Simulation summary

We ran r²SCAN on La₃Fe₂In₃ [C2/m] and found that its elastic stiffness constant C44 is 35.4 GPa, its elastic stiffness constant C55 is 10.6 GPa, its elastic stiffness constant C66 is 44.8 GPa, its elastic stiffness constant C15 is 6.1 GPa, its elastic stiffness constant C25 is -1.2 GPa and its elastic stiffness constant C35 is -4.7 GPa.

We ran r2SCAN+U+rVV10 on (NH4)2Mn3(P2O7)2·2H2O [P21/c] and found that its elastic stiffness constant C46 is -7.2 GPa.

When TmCrTeO₆ [P3̄1c] is calculated with r2SCAN+U, the elastic stiffness constant C11 is 322 GPa, the elastic stiffness constant C12 is 136 GPa, the elastic stiffness constant C13 is 114 GPa, the elastic stiffness constant C33 is 210 GPa, the elastic stiffness constant C44 is 99.0 GPa and the elastic stiffness constant C15 is 21.6 GPa.

When CaAg2F8 [P4/mcc] is calculated with r²SCAN, the elastic stiffness constant C11 is 47.6 GPa, the elastic stiffness constant C12 is 4.9 GPa, the elastic stiffness constant C13 is 19.6 GPa, the elastic stiffness constant C33 is 71.8 GPa, the elastic stiffness constant C44 is 17.9 GPa and the elastic stiffness constant C66 is 18.4 GPa.